Computed values

body-centered cubic Na (ε_biax = -2.25% in the (111) plane) was studied in DFT-PBEsol, where its bulk resistivity at room temperature equals 3.3 μΩ·cm. In the lab, unstrained Na (bcc, Im-3m) shows a resistivity of 4.76 μΩ cm.
MgAgBr₃ (P3̄1m, #162) was studied in hybrid DFT (HSE06), where its computed direct gap E_g^dir equals 4.07 eV and its computed E_gap with SO coupling equals 3.94 eV.
Within DFT (r2SCAN), In₅ZnZr₆ (Cmmm, #65) is found to have a Re ε_r at 633 nm wavelength of 2.9 and an ε″(633 nm) of 16.
Within DFT (r2SCAN), WBiSbO₆ (C2, #5) is found to have a cell volume per atom of 14.1 A^3/atom.
R-MnO₂ (600 K) was studied in r²SCAN+U, where its percentage ratio of third-order to harmonic forces under classical thermal sampling equals 18, its four-phonon scattering as a percentage of all scattering of heat-carrying phonons equals 5 and its percentage contribution of tunneling to thermal conductivity equals 1.
body-centered cubic K (ε_biax = -2% in the (001) plane) was studied in DFT-PBEsol, where its electronic DOS in a window of about ±0.2 eV centered on the Fermi energy equals 0.738 states/eV per atom, its Fermi velocity averaged over the Fermi surface equals 8.281 10⁵ m/s, its isotropically averaged Drude plasma energy equals 4.240 eV, its ħω_p,ab equals 4.239 eV, its free-carrier plasma energy in the c direction equals 4.243 eV and its orientation-averaged ρλ product equals 21.67 10⁻¹⁶ Ω m². Experiment gives unstrained K (Im-3m) a plasma energy of 3.84 eV (300 K, extrapolated from infrared, Drude fit from infrared), a plasma energy of 3.9 eV and a plasma energy of 3.94 eV (from optical plasma edge, core polarisation neglected).
Se on the Sb site (Se_Sb) in Ga₄CdSb₄Se (R3m, #160) (Wyck. 3a, frac. coords. 0 0 0.95) was studied in r²SCAN+rVV10 with HSE06 band edges, where its (0/+) level relative to the valence band maximum equals 0.79 eV and its (0/+) level's depth below the conduction band minimum equals 0.01 eV.
HfSc₂MgS₆ (R3, #146) was studied in DFT (r2SCAN), where its d_NN(Hf–S) equals 2.51 Å, its d_NN(Mg–S) equals 2.54 Å and its d_NN(Sc–S) equals 2.55 Å.
non-crystalline Si-Zr-P-O (cation ratio Si:Zr:P = 72:23:5) was studied in r²SCAN+rVV10 (remark: a learned potential made the glass), where its mean Born effective charge of oxygen equals -1.78 e, its mean Born effective charge of phosphorus equals 3.56 e, its mean Born effective charge of silicon equals 3.37 e and its mean Born effective charge of zirconium equals 4.41 e.
Within DFT (r2SCAN), Al₅W (P6₃22, #182) (600 K) (remark: metallic, and in good metals electrons carry most of the heat; by r2SCAN, their part is 68 W/(m K) at 300 K; the lattice part leaves out scattering by electrons, so may be too high) is found to have a phononic part of the thermal conductivity for heat flow along the crystallographic a axis of 4.4 W/(m K), a lattice contribution to the b-axis thermal conductivity of 4.4 W/(m K) and a c-axis phonon thermal conductivity k_ph of 5.7 W/(m K).
Se substituting for Te (site 3 of 4) in GeBi4Te7 (P-3m1) (3.57% Se) was studied in r²SCAN+rVV10, where its unit-cell edge length a equals 4.348 Å, its lattice parameter c equals 24.39 Å, its mean distance between the dopant and its 3 nearest neighbours equals 2.881 Å and its atomic volume change ΔΩ/Ω_0 equals -0.531 %.
Within hybrid DFT (HSE06), ThCrS₃(001) (Pnma, #62) (top layer 2 S, then S, from the bulk band edges) is found to have a surface ionization energy of 5.10 eV.
Within DFT (r2SCAN), GaFeCo₂ (P4/mmm, #123) is found to have an elastic shear modulus of 104 GPa, a Young's modulus (Y) of 264 GPa, a Poisson coefficient of 0.26, a mass per unit volume of 8.68 g/cm³, a bulk modulus of 185 GPa and an A_U of 0.51.
NbTi₃Zr₃N₇ (Cm, #8) was studied in DFT (r2SCAN), where its unit-cell edge length a equals 10.36 Å, its unit-cell parameter b equals 3.129 Å and its lattice parameter c equals 9.380 Å.
C28H24N2O2S (C2) was studied in r²SCAN+rVV10, where its average QTAIM charge of C equals 0.12 e, its average QTAIM charge of H equals 0.07 e, its average QTAIM charge of O equals -1.23 e, its average QTAIM charge of N equals -1.31 e and its average QTAIM charge of S equals 0.05 e.
Within r²SCAN+SOC, NbScS₄ (C2/m, #12) (remark: The undoped crystal's own electrons and holes change the coefficient by 10 μV/K or more up to 10²⁰ per cm³ at 300 K, up to 10²⁰ at 600 K and up to 10²⁰ at 900 K, and the second set's often at heavier doping and lower temperature too. Those values, of which some even have their sign reversed, hang on the gap, and on giving electrons and holes the same relaxation time. r2SCAN usually makes a gap too narrow. HSE06 gives these bands a gap of 0.32 eV) is found to have a lowest principal conductivity over scattering time at room temperature without doping of 0.51 ×10¹⁸ per Ω m s, a lowest principal conductivity over scattering time at 600 K without doping of 1.9 ×10¹⁸ per Ω m s and a lowest principal conductivity over scattering time at 900 K without doping of 4.4 ×10¹⁸ per Ω m s.
TlAsS2 (R3m) was studied in DFT (LDA) (remark: without LO-TO splitting), where its top zone-centre optical mode equals 271 cm-1.
Within DFT (r2SCAN), CaSi(BO3)2 (R-3) (remark: without LO-TO splitting) is found to have a top zone-centre optical mode of 1269 cm-1.
Within DFT (r2SCAN), Hf5Sn3Se (P63/mcm) is found to have a mean Bader atomic volume of hafnium of 16.5 Å3, a mean Bader atomic volume of tin of 27.9 Å3 and a mean Bader atomic volume of selenium of 21.3 Å3.
PdHgCs₂Cl₆ (I4/mmm, #139) was studied in r²SCAN+SOC (remark: The undoped crystal's own electrons and holes change the coefficient by 10 μV/K or more up to 10¹⁸ per cm³ at 900 K, and the second set's often at heavier doping and lower temperature too. Those values hang on the gap, and on giving electrons and holes the same relaxation time. r2SCAN usually makes a gap too narrow. HSE06 gives these bands a gap of 2.15 eV), where its equilibrium electron-hole pair density of the undoped crystal at 600 K equals 6e+15 cm^-3 and its equilibrium electron-hole pair density of the undoped crystal at 900 K equals 4.2e+17 cm^-3.
Sn₄Pt₃(001) (C2/m, #12) (5.4 Å thin film) was studied in PET-OMat-S (machine-learned potential), where its surface formation energy equals 0.65 J/m².
Within DFT (r2SCAN), Sc₆As₅Se (C2/m, #12) is found to have a mass per unit volume of 4.89 g/cm³, a formation energy with respect to competing phases of -4 meV/atom, an atomisation energy per atom of 5.09 eV/atom and a N(E_F) of 0.19 per eV per atom.
Within PET-MAD-S 1.6 (machine-learned potential), Zn₆AuPdIr₄ (I4/mmm, #139) (ε_[001] = +2%, uniaxial) is found to have a min. optical phonon freq. at Γ (imag. as negative) of 55.94 cm-1.
CaHOAt (C2/m, #12) was studied in DFT-PBEsol, where its ε(0) equals 9.1.